Compound  Space group  Case  Method  Result  measured
Mo3S5Se  Cm, #8  two-dimensional structure, N = 2 layers  PET-OMAD-S+D3(BJ) (machine-learned potential)  cleavage energy 0.91 J/m²  -
zinc-blende InP  F-43m  -2% uniaxial strain along [111]  PBEsol  cell parameter a 5.854 Å; calculated density 4.829 g/cm³; mean nearest-neighbour distance 2.523 Å; d_min(P–first shell) 2.523 Å; d_max from P to its first coordination shell 2.539 Å; avg. transverse strain ε_T 0.487 %  unstrained InP (F-43m): density 4.79 g/cm³ (300 K); unstrained InP (sphalerite, F-43m): a = 5.869 Å (298 K)
TaSeS  P3m1, #156  -  r2SCAN  calculated density 7.42 g/cm³; energy relative to the most stable decomposition products 31 meV/atom; energy of cohesion 5.52 eV per atom; total DOS at the Fermi energy 0.54 per eV per atom  -
WGeC2  R3m  on the lattice of WSiC2  r2SCAN  (ρλ)_ab 12.84 10⁻¹⁶ Ω m²; c-axis resistivity–mean free path product 21.58 10⁻¹⁶ Ω m²  -